{"formula": "PdCu5Zn2", "sg": "Pbam", "xc": "r2SCAN meta-GGA", "Zn quadrupolar coupling constant C_Q (absolute value) [MHz]": 4.38, "highest Zn NQR frequency [MHz]": 1.31}
{"formula": "strontium metatantalate", "sg": "P-31m", "xc": "r2SCAN meta-GGA", "Ta quadrupolar coupling constant C_Q (absolute value) [MHz]": 245, "highest Ta NQR frequency [MHz]": 52.5, "V_zz(O) [×10²¹ V/m²]": 0.68, "EFG asymmetry parameter η at the O site": 0.22, "O quadrupolar coupling constant C_Q (absolute value) [MHz]": 0.422, "highest O NQR frequency [MHz]": 0.125}